orthorhombic Sr2Bi2O7 (#74) | DFT (r2SCAN) | unit cell volume (Z = 4) 666.7 Å³
MoPd8 (I4/mmm) | DFT (r2SCAN) | unit-cell volume (Z = 2) 267.5 Å³
scheelite-type barium tungstate (#88) | r2SCAN+rVV10 | conventional cell volume (24 atoms) 396.2 Å³
tetragonal Ta4W (#87) | PET-OMat-S (machine-learned potential) | unit cell volume (Z = 2) 178.2 Å³
tetragonal Al4CN2O (#121) | SevenNet-l3i5 (machine-learned potential) | unit cell volume (16 atoms) 177.1 Å³ | volume per atom 11.07 Å³
cubic hafnium(IV) nitride (#220) | DFT (r2SCAN) | volume of the unit cell 301.8 Å³ | number of formula units Z 4
monoclinic Pt4B3 (#12) | DFT (r2SCAN) | volume of the conventional unit cell 166.7 Å³ | number of atoms in the cell 14
triclinic C20H24N2O6 (#2) | r2SCAN+rVV10 | cell volume V (Z = 1) 442.0 Å³
GdAg16Hg7GaGe7Te16Se16 (P2) | r2SCAN+rVV10 | unit cell volume (Z = 1) 1824 Å³
orthorhombic Pd2Pb2Ge (#58) | r2SCAN+rVV10 | unit cell volume (20 atoms) 420.6 Å³ | volume per atom 21.03 Å³
trigonal Ga3N2Sb (#156) | r2SCAN+rVV10 | cell volume (6 atoms) 98.73 Å³ | volume per atom 16.45 Å³
monoclinic BaLaCuSe3 (#11) | hybrid DFT (HSE06) | unit cell volume (12 atoms) 352.9 Å³
monoclinic Sb2AsTe2 (#12) | rev-vdW-DF2 | volume of the conventional unit cell (Z = 4) 598.4 Å³
magnetite (ferroferric oxide) | DFT (PBEsol) | volume of the unit cell 563.4 Å³ | number of atoms in the cell 56
Mo2S2SeTe (Cm) | r2SCAN+D3(BJ) | unit cell volume 495.3 Å³ | number of atoms in the cell 24 | volume per atom 20.64 Å³
Y2Sc6AlGaN10 (C2) | hybrid DFT (HSE06) | unit cell volume (40 atoms) 463.4 Å³